Calculated properties

formula & space group & system & functional & remark & result \\
\hline
K3VO2(SO4)2 & P21 & - & r2SCAN meta-GGA & - & largest Pockels coefficient 2.76 pm/V; largest n3r 9.61 pm/V; largest n3r over the permittivity along the field 1.81 pm/V \\
tetragonal CaZr$_{2}$Pt$_{2}$ & No. 139 & - & HISS & - & lowest optical phonon at the zone centre (negative if imaginary) 109.3 cm⁻¹ \\
SrYCuSe2S & Cmcm & (011) surface, ending in Cu over Se & r2SCAN meta-GGA & - & calculated gap at face 0.84 eV \\
hexagonal Mg$_{4}$RhPdGe$_{2}$ & No. 187 & - & r2SCAN meta-GGA & - & formation energy -0.5 eV per atom \\
orthorhombic Mg$_{2}$AlSi$_{2}$ & No. 71 & under uniaxial strain of +1.6% in the [010] direction, other dimensions fixed & N12-SX & - & density of states within about 0.2 eV of the Fermi level 0.278 states/eV per atom \\
trigonal Sc$_{2}$C & No. 164 & - & rVV10 & without LO-TO splitting & highest zone-center phonon 450 cm⁻¹ \\
rhombohedral In$_{2}$GaCrCl$_{6}$ & No. 148 & - & r2SCAN+U+rVV10 shifted to the HSE06 gap & - & refractive index at long wavelengths 2.20; electronic permittivity 4.82; refractive index at 589 nm 2.35; birefringence at long wavelengths 0.004; birefringence at 589 nm 0.008; onset of direct absorption at 1 per μm 2.82 eV \\
orthorhombic VRuAs & No. 62 & - & r2SCAN meta-GGA & - & formation energy -0.4 eV per atom \\
Mn3WO6 & R-3 & - & r2SCAN+U & - & shear modulus 49.5 GPa; Young's modulus 133 GPa; Poisson ratio 0.34; density 6.18 g/cm³; hydrostatic bulk modulus 136 GPa; universal anisotropy index 0.51 \\
rhombohedral La$_{2}$YNi$_{9}$ & No. 166 & - & vdW-DF-C09 & doubtful: it includes the strain energy of another functional's geometry & formation energy -0.3 eV per atom \\
rhombohedral Ti$_{3}$Mo$_{2}$ & No. 166 & - & r2SCAN meta-GGA & - & formation energy -0.1 eV per atom \\
hexagonal HfAuGa & No. 187 & - & PBEsol with spin–orbit coupling & - & plasma energy 2.6 eV; root mean square Fermi speed 0.37 ×10⁶ m/s; states of both spins at Fermi level 0.34 per eV per atom; electron phonon coupling lambda 0.30; transport electron phonon coupling 0.29; phonon energy below which half of the transport coupling lies 11 meV \\
rhombohedral Fr$_{4}$CdBi$_{2}$ & No. 166 & - & r2SCAN+rVV10 shifted to the HSE06 gap & - & refractive index at 589 nm (across c) 2.94; refractive index at 589 nm (along c) 4.64 \\
SrPdCu4 & P-6m2 & - & HSE12s & - & density of states within about 0.2 eV of the Fermi level 0.234 states/eV per atom \\
Zr6FeAl2 & P-62m & - & r2SCAN meta-GGA & - & Curie Weiss temperature 250 K \\
Ga2PaCl8 & C2/m & - & r2SCAN+rVV10 & - & magnetic moment 0.1 μB per atom \\